We ran PBEsol on LuNbO$_{4}$ (I4$_{1}$/amd, #141) and found that its c$_{13}$ is 90.35 GPa, its c$_{33}$ is 269.3 GPa, its c$_{44}$ is 20.37 GPa, its Voigt-Reuss-Hill Poisson ratio ν$_{VRH}$ is 0.377, its aggregate compressional wave velocity V$_{P}$ is 5.424 km/s and its transverse sound velocity v$_{t}$ of the polycrystalline aggregate is 2.412 km/s. When V$_{2}$NiCu (P4/mmm, #123) is calculated with PBEsol, the c$_{13}$ is 172.9 GPa, the c$_{33}$ is 269.8 GPa, the c$_{44}$ is 134.9 GPa, the orientationally averaged unscreened plasma frequency is 5.755 eV, the ab-plane unscreened plasma frequency is 6.197 eV and the free-carrier plasma energy in the c direction is 4.750 eV. When SrPtCuZn (R3m, #160) is calculated with PBEsol, the c$_{13}$ is 22.89 GPa, the c$_{33}$ is 93.89 GPa, the c$_{44}$ is 15.25 GPa, the orientationally averaged unscreened plasma frequency is 4.848 eV, the ab-plane unscreened plasma frequency is 5.608 eV and the ⟨ρλ⟩ (orientational average) is 15.98 10⁻¹⁶ Ω m². When SrZnC2O6 (R-3) is calculated with PBEsol, the c$_{13}$ is 65.52 GPa, the c$_{33}$ is 98.68 GPa, the c$_{44}$ is 30.94 GPa, the Voigt-Reuss-Hill Poisson ratio ν$_{VRH}$ is 0.349, the aggregate compressional wave velocity V$_{P}$ is 5.844 km/s and the transverse sound velocity v$_{t}$ of the polycrystalline aggregate is 2.813 km/s. When Sc$_{2}$GaAlN$_{4}$ (P4/mmm, #123) is calculated with PBEsol, the c$_{13}$ is 131.7 GPa, the c$_{33}$ is 374.2 GPa, the c$_{44}$ is 175.0 GPa, the Voigt-Reuss-Hill Poisson ratio ν$_{VRH}$ is 0.206, the aggregate compressional wave velocity V$_{P}$ is 9.328 km/s and the transverse sound velocity v$_{t}$ of the polycrystalline aggregate is 5.676 km/s. We ran PBEsol on Ta$_{3}$RhFe$_{2}$Al$_{3}$ (P-62m, #189) (in the unit cell of Hf$_{3}$RhFe$_{2}$Al$_{3}$) and found that its c$_{13}$ is 128.6 GPa, its c$_{33}$ is 158.7 GPa, its c$_{44}$ is 99.01 GPa, its maximum site-projected spin moment is 0.660 μ_B, its Voigt-Reuss-Hill Poisson ratio ν$_{VRH}$ is 0.320 and its aggregate compressional wave velocity V$_{P}$ is 4.784 km/s. We ran rVV10 on Sr$_{2}$HgI$_{4}$ (R-3m, #166) and found that its c$_{13}$ is 9.30 GPa, its c$_{33}$ is 16.11 GPa, its c$_{44}$ is 6.88 GPa and its Voigt-Reuss-Hill Poisson ratio ν$_{VRH}$ is 0.296. We ran optB86b-vdW on hcp Y (P6$_{3}$/mmc, #194) and found that its c$_{13}$ is 24.1 GPa. As measured, Y (P63/mmc) has a C13 of 21 GPa. We ran HSE06 on Fr$_{2}$KSbH$_{2}$F$_{4}$ (I4/mmm, #139) and found that its c$_{13}$ is 10.95 GPa, its c$_{33}$ is 36.79 GPa, its c$_{44}$ is 10.08 GPa, its Voigt-Reuss-Hill Poisson ratio ν$_{VRH}$ is 0.268, its aggregate compressional wave velocity V$_{P}$ is 2.847 km/s and its transverse sound velocity v$_{t}$ of the polycrystalline aggregate is 1.603 km/s. When TaNi$_{2}$Ag (P4/mmm, #123) is calculated with PBEsol, the c$_{13}$ is 152.8 GPa, the c$_{33}$ is 191.1 GPa, the c$_{44}$ is 73.35 GPa and the Voigt-Reuss-Hill Poisson ratio ν$_{VRH}$ is 0.380. When Na$_{2}$Nb$_{2}$Se$_{3}$Te (P3m1, #156) is calculated with r2SCAN, the c$_{13}$ is 32.10 GPa, the c$_{33}$ is 110.3 GPa, the c$_{44}$ is 35.90 GPa, the Voigt-Reuss-Hill Poisson ratio ν$_{VRH}$ is 0.234, the aggregate compressional wave velocity V$_{P}$ is 4.540 km/s and the transverse sound velocity v$_{t}$ of the polycrystalline aggregate is 2.677 km/s. We ran HSE06 on InVO2 (R-3m) and found that its c$_{13}$ is 77.48 GPa, its c$_{33}$ is 395.3 GPa, its c$_{44}$ is 44.69 GPa, its maximum site-projected spin moment is 1.670 μ_B, its Voigt-Reuss-Hill Poisson ratio ν$_{VRH}$ is 0.354 and its aggregate compressional wave velocity V$_{P}$ is 5.799 km/s.